Simulation summary

| formula | symmetry | case | theory | remark | result |
|---|---|---|---|---|---|
| monoclinic CrCo<sub>3</sub>P<sub>4</sub> | Pm, monoclinic | - | r2SCAN | - | energy above the hull (EAH) 21 meV per atom; crystal binding energy relative to isolated atoms 4.41 eV atom⁻¹; density of states at the Fermi energy 0.28 per eV per atom; unrenormalized Sommerfeld coefficient γ<sub>0</sub> 5.28 mJ/(mol K²); density ρ 6.37 g/cm3 |
| FeCoRh | I4mm | - | r2SCAN | - | energy above the hull (EAH) 8 meV per atom; crystal binding energy relative to isolated atoms 5.10 eV atom⁻¹; density of states at the Fermi energy 0.52 per eV per atom; unrenormalized Sommerfeld coefficient γ<sub>0</sub> 3.66 mJ/(mol K²); density ρ 9.64 g/cm3 |
| tetragonal ordered TaNbGe<sub>0.5</sub>Si<sub>0.5</sub> | P4mm, tetragonal | - | PBEsol+DMFT | - | electronic specific heat coefficient 3.714 mJ/(mol K²) |
| tetragonal Zr<sub>4</sub>N<sub>5</sub> | I4/m, tetragonal | - | r²SCAN, harmonic, at constant volume | - | molar heat capacity at constant volume at 298 K (harmonic, r²SCAN) 174.6 J/(mol K) |
| tetragonal V<sub>2</sub>Co | I4/mcm, tetragonal | - | PBEsol+DMFT | - | electronic specific heat coefficient 10.758 mJ/(mol K²) |
| L12 Ni<sub>3</sub>Si | - | strained +3.6% in shear between [110] and [001] | PBEsol+DMFT | - | electronic specific heat coefficient 7.124 mJ/(mol K²) |
| tetragonal Ca<sub>5</sub>Au<sub>4</sub>In | P4/mmm, tetragonal | - | r2SCAN | - | energy above the hull (EAH) 31 meV per atom; crystal binding energy relative to isolated atoms 3.42 eV atom⁻¹; density of states at the Fermi energy 0.58 per eV per atom; unrenormalized Sommerfeld coefficient γ<sub>0</sub> 13.7 mJ/(mol K²); density ρ 7.50 g/cm3; spin-orbit-corrected formation energy per atom -0.773 eV atom⁻¹ |
| tetragonal La<sub>2</sub>Ag<sub>2</sub>O<sub>2</sub>SeS | P4mm, tetragonal | - | r2SCAN | - | vibrational entropy at 50 K 43.2 J/(mol K); vibrational entropy at 100 K 110.4 J/(mol K); vibrational entropy at 200 K 212.0 J/(mol K); vibrational entropy at 298 K 282.4 J/(mol K); vibrational entropy at 600 K 415.2 J/(mol K); vibrational entropy at 1000 K 516.0 J/(mol K) |
| 40.2Nb<sub>2</sub>O<sub>5</sub>-42.5TiO<sub>2</sub>-17.3La<sub>2</sub>O<sub>3</sub> glass (mol%) | - | - | r²SCAN+rVV10 | a learned potential made the glass | vibrational entropy at 300 K 2.42 k_B per atom; zero point energy E<sub>ZP</sub> 69.0 meV per atom |
| tetragonal Hf<sub>3</sub>FeRh<sub>2</sub> | P4/mmm, tetragonal | biaxially strained by +2.4% in the (001) plane, cell otherwise fixed | PBEsol+DMFT | - | electronic specific heat coefficient 26.346 mJ/(mol K²) |
| WMnFe | Imma | - | r2SCAN | - | energy above the hull (EAH) 142 meV per atom; crystal binding energy relative to isolated atoms 5.15 eV atom⁻¹; density of states at the Fermi energy 0.87 per eV per atom; unrenormalized Sommerfeld coefficient γ<sub>0</sub> 6.18 mJ/(mol K²); density ρ 12.75 g/cm3; spin-orbit-corrected formation energy per atom 0.147 eV atom⁻¹ |
| orthorhombic Ba<sub>2</sub>CrS<sub>3</sub> | Pnma, orthorhombic | - | r²SCAN+rVV10 | - | energy above the hull (EAH) 60 meV per atom; crystal binding energy relative to isolated atoms 4.78 eV atom⁻¹; density of states at the Fermi energy 0.41 per eV per atom; unrenormalized Sommerfeld coefficient γ<sub>0</sub> 5.82 mJ/(mol K²); density ρ 4.38 g/cm3 |